First-principles data

When Sr4SeSBr4 (C2/m, monoclinic) is calculated with r2SCAN+D3(BJ), the volume of the unit cell (20 atoms) is 666.5 Å³. We ran r2SCAN+rVV10 on Li3BiO3 (R-3, rhombohedral) and found that its volume of the conventional unit cell (hexagonal axes, 42 atoms) is 544.7 Å³. When InGa3O6 (R3, rhombohedral) is calculated with SevenNet-l3i5 (machine-learned potential), the volume of the unit cell (hexagonal axes) is 324.3 Å³ and the number of formula units Z is 3. We ran MACE-MPA-0 (machine-learned potential) on Mg4IrNiIn2 (P-6m2, hexagonal) and found that its conventional cell volume is 155.5 Å³ and its number of formula units Z is 1. When TaIrCoAl (R3m, rhombohedral) is calculated with MACE-MPA-0 (machine-learned potential), the volume of the unit cell (hexagonal axes, Z = 3) is 170.6 Å³. We ran r2SCAN+rVV10 on Cu2ZnGeTe3Se (Cm, monoclinic) and found that its unit cell volume is 406.1 Å³ and its number of formula units Z is 2. We ran r2SCAN+U+rVV10 on Ag2MnI4 (I-42m, tetragonal) and found that its cell volume V (Z = 2) is 504.7 Å³ and its volume per atom is 36.05 Å³. When Al3PAs2 (P-3m1, trigonal) is calculated with PBEsol+D3, the conventional cell volume (6 atoms) is 102.8 Å³. We ran DFT-LDA on KAg2AsO4 (I-42m, tetragonal) and found that its volume of the conventional unit cell (Z = 2) is 228.8 Å³. We ran PET-MAD-S 1.6 (machine-learned potential) on ZrTiHf2N4 (I-4m2, tetragonal) and found that its cell volume is 181.2 Å³ and its number of atoms in the cell is 16. When cobalt(II) niobate (P42/mnm, tetragonal) is calculated with r2SCAN+rVV10, the cell volume is 203.4 Å³, the number of atoms in the cell is 18 and the volume per atom is 11.30 Å³. We ran r2SCAN meta-GGA on HfPt2Au (P4/mmm, tetragonal) and found that its volume of the conventional unit cell (4 atoms) is 68.44 Å³. When inverse Heusler Mn2FeGa (F-43m, cubic) is calculated with HSE06 hybrid DFT (remark: doubtful), the conventional cell volume is 246.7 Å³, the number of formula units Z is 4 and the volume per atom is 15.42 Å³. When Y3Cu4Sn4 (Immm, orthorhombic) is calculated with r2SCAN meta-GGA, the unit cell volume (22 atoms) is 452.5 Å³. When HfZrNi2Au2Al2 (P3m1, trigonal) is calculated with MS-PBEl, the unit cell volume is 130.0 Å³, the number of formula units Z is 1 and the volume per atom is 16.26 Å³. We ran r2SCAN meta-GGA on Hf4AlGeC2 (P-6m2, hexagonal) and found that its volume of the unit cell (8 atoms) is 129.4 Å³. When TiRuO4 (P21/c, monoclinic) is calculated with r2SCAN meta-GGA, the volume of the unit cell (Z = 2) is 126.2 Å³ and the volume per atom is 10.52 Å³. When MnFe2Pd3Ni6 (Pmm2, orthorhombic) is calculated with DFT (PBEsol), the cell volume V is 142.6 Å³ and the number of atoms in the cell is 12. We ran PET-OMat-S (machine-learned potential) on Pb4S3Te (C2/m, monoclinic) and found that its conventional cell volume (16 atoms) is 464.3 Å³ and its volume per atom is 29.02 Å³. When NiPtCu8 (P4/m, tetragonal) is calculated with r2SCAN+rVV10+SOC, the volume of the conventional unit cell is 116.2 Å³, the number of atoms in the cell is 10 and the volume per atom is 11.62 Å³. We ran BLYP+D3(BJ) on KNaBaSn (F-43m, cubic) and found that its unit cell volume (16 atoms) is 532.2 Å³. When cadmium pyroantimonate (C2/m, monoclinic) is calculated with Hartree-Fock, the unit cell volume (22 atoms) is 346.9 Å³ and the volume per atom is 15.77 Å³. When defect chalcopyrite mercury gallium telluride is calculated with r2SCAN+rVV10, the unit cell volume (Z = 2) is 447.5 Å³ and the volume per atom is 31.96 Å³. We ran DFT (PBEsol) on Ti5Co4Ag (P4/mmm, tetragonal) and found that its conventional cell volume (Z = 1) is 134.1 Å³.